First-principles data

With PET-MAD-S 1.6 (machine-learned potential), we obtain for MgIr2ZnGa2 (P-3m1) a unit cell volume of 85.91 Å³ and a number of atoms in the cell of 6.
With GGA-PBEsol, we obtain for CsCrFeP₂ (I4̄m2) a cell volume of 205.6 Å³ and a number of formula units Z of 2.